Calculated properties

- Al3N2P in P3m1: PET-OMAD-S (machine-learned potential) bulk modulus 135 GPa
- Ba3Au2F4 in I4/mmm: HSE06 theoretical direct band gap 2.23 eV
- ZnO: PBE ΔE_f -1.4 eV/atom; vs expt.: formation enthalpy = -348.3 kJ/mol (zincite, 298 K)
- Rb2CaH4 in I4/mmm, No. 139, gap: HSE06, wavelength: 589, thickness: 500: r2SCAN with independent particles and HSE06's gap ε_∞ (IPA) 2.69
- half-Heusler ScPtSb: PET-OMAD-S (machine-learned potential) G_Hill 53.23 GPa, VRH-averaged elastic modulus E 137.5 GPa, second-order elastic constant C11 166.4 GPa, second-order elastic constant C12 82.14 GPa, second-order elastic constant C44 62.22 GPa, ν_H 0.292
- CsCuO2 in Cmcm: HSE06 ΔE_f -0.9 eV/atom
- Sr2Rh in Fm-3m, No. 225: r2SCAN mean atomic volume 32 Å^3/atom
- CaBeAsF in P4/nmm, No. 129: r2SCAN ΔE_f -2.1 eV/atom
- ordered Cs0.25K0.75S in P-3m1, No. 164, H_{i} center: the study of a defect (r2SCAN+rVV10, against HSE06's band edges) E_form (mid-gap Fermi level, growth conditions favoring the defect) 0.62 eV
- LiZnScN2 in P3m1: HSE06 theoretical electronic band gap 3.1 eV
- r-BN in R3m, sheet, 4 layers: LDA cleavage energy 0.2 J/m2
- NaInO2 in R-3m, +0.5% uniaxial strain along [0001]: PBEsol (remark: without LO-TO splitting) highest-frequency Γ mode without LO–TO splitting 473 cm^-1
- LuCuSi in P6_3/mmc, No. 194: r2SCAN bulk modulus 102 GPa
- spinel Y2CdS4 in Fd-3m, +0.5% biaxial strain in the (001) plane: PBEsol (remark: doubtful) average high-frequency dielectric constant 6.445, isotropically averaged refractive index n(λ → ∞) 2.539
- Ag3Pb in Pm-3m, No. 221: TPSS highest zone-center phonon frequency of the computed cell 131.1 cm^-1, mixing enthalpy (reference states: Pb and Ag, both in space group Fm-3m) 91.13 meV/atom
- KLiHfTe3 in P2_1/m, No. 11: r2SCAN electronic dielectric constant 7.21, minimum optical vibrational frequency 37 cm^-1, wavenumber of the highest vibrational mode at the Brillouin zone center with TO–LO splitting 367 cm^-1, greatest of the three principal refractive indices 3.09, maximum principal value of the hafnium Born effective charge tensor 7.58 e